MgZn3S2Te2 (Pmm2, #25) by SevenNet-l3i5 (machine-learned potential) => cell volume V 204.5 Å³, number of atoms in the cell 8
SrCuGa6 (P4/mmm) by SevenNet-l3i5 (machine-learned potential) => unit cell volume (Z = 1) 157.4 Å³
AgAsO2 (Pna2_1, #33) by DFT-r2SCAN => cell volume V 241.0 Å³, number of atoms in the cell 16, volume per atom 15.06 Å³
CrCo5Pt6 (Immm, #71) by DFT-r2SCAN => cell volume V 325.7 Å³, number of formula units Z 2
Ni5BiO8 (R-3m, #166) by PBE+U => unit cell volume (hexagonal axes, Z = 3) 480.1 Å³
Pb7Bi (Fm-3m, #225) by r2SCAN+rVV10 => cell volume V (Z = 4) 980.8 Å³
Pb6H18F2N2Pd (C2/m, #12) by r2SCAN+rVV10+SOC => unit cell volume (Z = 2) 884.2 Å³
In3SbS6 (P2_1/m, #11) by r2SCAN+rVV10 => volume of the conventional unit cell 459.4 Å³, number of atoms in the cell 20
ZnCd2Al2S6 (P1) by SG4 => unit cell volume 248.0 Å³, number of atoms in the cell 11, volume per atom 22.55 Å³
Ba3IrO6 (C2/m, #12) by DFT-PBEsol (remark: not the ground state) => unit-cell volume 328.2 Å³, number of formula units Z 2
Mg2Au2AlGa (P-4m2, #115) by DFT-PBEsol => volume of the conventional unit cell (6 atoms) 118.0 Å³
SrMg2Sb2O8 (R-3, #148) by r2SCAN+D3(BJ) => unit cell volume (hexagonal axes, Z = 3) 508.6 Å³
Hf2S (P63/mmc) by DFT-r2SCAN => volume of the conventional unit cell 116.3 Å³, number of atoms in the cell 6
PtMgIn (F-43m, #216) by DFT-HSE06 => volume of the unit cell (Z = 4) 254.0 Å³, volume per atom 21.16 Å³
MgCoSi2O6 (C2/c, #15) by r2SCAN+U => unit cell volume (40 atoms) 410.0 Å³, volume per atom 10.25 Å³
TiVSn (P6_3/mcm, #193) by DFT-r2SCAN => volume of the unit cell 313.6 Å³, number of atoms in the cell 18, volume per atom 17.42 Å³
RbSbTe2 (R-3m, #166) by DFT-r2SCAN => unit cell volume (hexagonal axes, 12 atoms) 453.5 Å³
YPdBi2 (P4/nmm) by DFT-r2SCAN => unit cell volume 202.8 Å³, number of formula units Z 2
SmEr3S6 (P21/m) by DFT-r2SCAN => cell volume V 458.4 Å³, number of formula units Z 2
YAg8 (I4/mmm, #139) by PET-MAD-S 1.6 (machine-learned potential) => unit cell volume (Z = 2) 334.9 Å³
Au2Sn3Pb (Pn-3m, #224) by DFT-PBEsol => unit-cell volume (Z = 2) 305.5 Å³
La6YLuO12 (R-3, #148) by DFT-PBE => unit-cell volume (hexagonal axes, 60 atoms) 1049 Å³
NiNb3F18 (R-3, #148) by r2SCAN+rVV10 => conventional cell volume (hexagonal axes, 132 atoms) 1711 Å³
MgMn3CoNi3 (R-3m, #166) by DFT-r2SCAN => cell volume (hexagonal axes, 24 atoms) 297.1 Å³
MgSiV2O8 (Amm2, #38) by DFT (LDA) => cell volume V 251.5 Å³, number of formula units Z 2, volume per atom 10.48 Å³
Ni3Au (R-3m, #166) by EAM (force field) => unit cell volume (hexagonal axes) 152.9 Å³, number of atoms in the cell 12
Ti2Ru3Ni2Al3 (P4mm, #99) by PET-OMat-S (machine-learned potential) => volume of the unit cell (Z = 1) 135.0 Å³
Ni4RhGaAl4 (R3m, #160) by HSE06+D3 => unit cell volume (hexagonal axes) 348.0 Å³, number of atoms in the cell 30
AlB2-type MgB2 (P6/mmm, #191) by DFT-r2SCAN => cell volume V (3 atoms) 28.65 Å³
RuAs (Pnma) by r2SCAN+rVV10 => unit cell volume 120.6 Å³, number of formula units Z 4, volume per atom 15.07 Å³
InGaAl3Sb5 (Imm2, #44) by DFT-PBEsol => unit cell volume 603.9 Å³, number of atoms in the cell 20
PbBrI (P3m1, #156) by DFT (LDA) => unit cell volume (Z = 1) 107.1 Å³